Computed values

Within vdW-DF3-opt2, monoclinic Ga2Li2Se3Te [C2, no. 5] is found to have a unit cell volume (16 atoms) of 394.4 Å³ and a volume per atom of 24.65 Å³.